Task: estimate the OFR2 result for Ni<sub>3</sub>S<sub>2</sub> (space group R32).
Answer: magnetic moment 0.00 μB per formula unit

Task: estimate the r2SCAN result for Ti4ZnN2 (space group P63/mmc).
Answer: magnetic moment 0.00 μB per formula unit